First-principles data

DFT-r2SCAN predicts that LaMg$_{2}$TaO$_{6}$ (P2$_{1}$, monoclinic) has a total spin moment of 0.00 μB/formula unit. r2SCAN+rVV10 predicts that Fr$_{2}$Te (P6$_{3}$/mmc, hexagonal) has a total spin moment of 0.00 μB/formula unit.